Within r2SCAN+D3(BJ), SrPbDySbO₆ in F-43m (remark: another spin order may be lower) is found to have a total magnetic moment of 5.0 μB per formula unit.

Within PBE+U, Cd₂MnO₃ in Immm is found to have a magnetic moment of 0.00 μB per formula unit.

Mg₂NiO₃ in P6₃/mmc was studied in r2SCAN+U, where its magnetic moment equals 0.00 μB per formula unit.

CrRu₃Al₂ in Cmmm was studied in SOGGA11, where its net moment equals 0.09 μB per formula unit.

Lu₆CoO₁₂ in R-3 was studied in HSE06 hybrid DFT (remark: another spin order may be lower), where its magnetic moment equals 3.00 μB per formula unit.

Within HSE06 hybrid DFT, TaTi₂MoP₄ in Pmm2 (remark: another spin order may be lower) is found to have a total spin moment per formula unit of 1.00 μB.

Within r2SCAN+rVV10, TeSe₃O in P1 is found to have a net moment per formula unit of 0.00 μB.

Mn₄FeCo₁₀Si₅ in R-3m was studied in r2SCAN meta-GGA, where its net magnetic moment equals 26.0 μB per formula unit.

Ba2ZnF6 in I4/mmm was studied in r2SCAN meta-GGA, where its net magnetic moment equals 0.00 μB per formula unit.

Within r2SCAN meta-GGA, PbVNAs in P3m1 (remark: another spin order may be lower) is found to have a net magnetic moment of 1.26 μB/formula unit.

Within r2SCAN+U, Ruddlesden-Popper Sr₃Fe₂O₇ (remark: the magnetic order is undecided) is found to have a net magnetic moment per formula unit of 8.00 μB.

SRO in Imma was studied in MGGAC, where its total magnetic moment per formula unit equals 2.00 μB.

ScTiPd₃ in I4mm was studied in r2SCAN meta-GGA, where its magnetic moment per formula unit equals 0.00 μB.

Zr2MoPd in P4/mmm was studied in r2SCAN meta-GGA, where its total magnetic moment equals 0.00 μB per formula unit.

Within r2SCAN meta-GGA, Sr₂(BH₄)₃Br in Cmcm is found to have a net moment of 0.00 μB/formula unit.

Within r2SCAN+rVV10, Ni(SH)Br in Pmn2₁ is found to have a total spin moment of 0.00 μB per formula unit.

Within DFT-LDA, CrTiSi₃C₅ in P3m1 (remark: another spin order may be lower) is found to have a magnetic moment of 1.95 μB/formula unit.

Within r2SCAN meta-GGA, Cu6Sn5 in C2/c is found to have a total magnetic moment of 0.00 μB per formula unit.

La₂FeAlC in P4/mmm was studied in r2SCAN meta-GGA (remark: another spin order may be lower), where its total spin moment equals 1.32 μB/formula unit.

Na₂IrO₄ in C2/m was studied in vdW-DF-cx (remark: another spin order may be lower), where its magnetic moment equals 0.99 μB per formula unit.

CoNi₃Ge₂ in P2₁/m was studied in r2SCAN meta-GGA, where its total magnetic moment equals 0.00 μB per formula unit.

Within r2SCAN meta-GGA, VIrSi in Pnma is found to have a net magnetic moment of 0.00 μB/formula unit.

Within r2SCAN meta-GGA, Mn2FeWO6 in R3 is found to have a total spin moment of 4.0 μB/formula unit.

Within r2SCAN meta-GGA, CeZnGe in P6₃/mmc (remark: other calculations of this phase find no net moment) is found to have a net magnetic moment of 1.47 μB/formula unit.